First-principles data

BCSiV (#160) / LDA / unit cell volume (hexagonal axes) 107.3 Å³ / number of formula units Z 3